CNS₂F₅ (P1̄, triclinic) / derived from diffusion Monte Carlo on cohesion (with LDA's fixed nodes) and from the RPA on formation and cohesion (on r2SCAN's orbitals) / RPA underbinding in the cohesive energy 0.21 eV atom⁻¹